First-principles data

Calculations on tungsten oxytetrafluoride (C2/c) with r²SCAN+rVV10 yield an average nearest-neighbor distance at the 5-coordinate W site of 1.829 Å.